Simulation summary

r²SCAN+U run on VCaBaF7 (P21/c) finished: fully spin-polarised energy range at the top of the valence band = 2.79 eV, opposite-spin conduction band edge above the CBM = 1.24 eV
hybrid DFT (HSE06) run on IrBiSb (P21/c), (100) surface, 18.3 Å film (remark: doubtful) finished: electron work function = 4.6 eV